DFT results

1. 2H-SnS2 [P-3m1, no. 164]: PET-MAD-S 1.6+D3(BJ) (machine-learned potential) unit cell volume (3 atoms) 68.66 Å³
2. In3TiN4 [Pm, no. 6]: DFT (r2SCAN) unit-cell volume (8 atoms) 120.0 Å³, volume per atom 15.00 Å³
3. CdAgF4 [I4/mcm, no. 140]: DFT (r2SCAN) volume of the conventional unit cell 320.4 Å³, number of atoms in the cell 24, volume per atom 13.35 Å³
4. Zn2Ni6N [Fm-3m, no. 225]: DFT (r2SCAN) unit cell volume (Z = 4) 378.1 Å³
5. In2Ba3O6 [I4/mmm, no. 139]: MACE-MPA-0 (machine-learned potential) cell volume V 398.3 Å³, number of atoms in the cell 22, volume per atom 18.11 Å³
6. FeV [P21/m, no. 11]: DFT (r2SCAN) (remark: not the ground state; doubtful) conventional cell volume 49.43 Å³, number of formula units Z 2, volume per atom 12.36 Å³
7. SrCaPt10 [Pmmm]: DFT (r2SCAN) unit cell volume (12 atoms) 220.9 Å³, volume per atom 18.41 Å³
8. Ga4NAs3 [R3m]: DFT (PBE) unit cell volume (hexagonal axes) 497.0 Å³, number of atoms in the cell 24